{"compound": "TaMo4", "space_group": "I4/m", "system": "+2.4% biaxial strain in the (001) plane", "method": "DFT-PBEsol", "D(E) averaged from about 0.2 eV below to about 0.2 eV above EF [states/eV per atom]": 0.514, "E(ε) − E(0) [meV per atom]": 28.45, "mean in-plane stress (negative in compression) [GPa]": 11.46}